r2SCAN+rVV10 predicts that the (100) facet of C₁₄H₁₄MnN₁₀ in P2₁/c, no. 14 (terminated by H (out of HN), with C, N, H, C, C, H, H, C, C, H, C, C, H, H, N, N, H, H, C, C, H, C, C, H, H, C, C, H, N, C, N, N, HN and Mn beneath, from the bulk band edges) has a surface electron affinity (EA) of 3.7 eV.
r²SCAN gives Ti₅Fe₄Al in P4/mmm, no. 123 a DOS at EF of 0.58 per eV per atom.